Simulation summary

Fe2HfAl [Fm-3m] by r2SCAN => bulk elastic modulus 122 GPa
NaTlRhMo2O3(PO4)3 [Pmn21] by r2SCAN+U => crystal density 4.69 g/cc, formation energy ΔE_cp relative to the most competing phases 41 meV atom⁻¹
Tb2SiO4Se [Pbcm] by r2SCAN shifted to the HSE06 gap => refractive index in the long-wavelength limit 2.17, high-frequency dielectric constant 4.70, 589 nm refractive index 2.24, Δn(λ → ∞) 0.035, birefringence value (Δn) at λ = 589 nm 0.038, Abbe number (ν_d) 21
SnGe7Te8 [R3m], holes by r2SCAN with spin–orbit coupling (remark: The undoped crystal's own electrons and holes change the coefficient by 10 μV/K or more up to 10¹⁸ per cm³ at 600 K and up to 10¹⁹ at 900 K, and the second set's often at heavier doping and lower temperature too. Those values hang on the gap, and on giving electrons and holes the same relaxation time. r2SCAN usually makes a gap too narrow. HSE06 gives these bands a gap of 0.53 eV) => maximum power factor per unit relaxation time (PF/τ) for Seebeck magnitudes ≥ 100 μV/K at 300 K 18 ×10¹⁰ W/(m K² s)
Ni4Au3 [I4/mmm], without spin polarization by r2SCAN+rVV10 => calculated VBM–CBM gap 0.0 eV
V2Co3Ni3 [Pmmm] by r2SCAN => absorption cross section per particle volume (C_abs/V) for a small sphere immersed in water, 400 to 700 nm 7.5 μm²/μm³, absorption cross section per particle volume (C_abs/V) for a small sphere immersed in water, 700 to 1350 nm 2.3 μm²/μm³
LaZnZr2N4 [Cmcm] by r2SCAN => enthalpy of formation -1.5 eV per atom
orthorhombic LaScO3 [Pnma] by r2SCAN => r.m.s. amplitude of vibration of oxygen parallel to the a axis at 298 K 0.085 Å, u_rms(O) along b at 298 K 0.086 Å, u_rms of O along c at 298 K 0.082 Å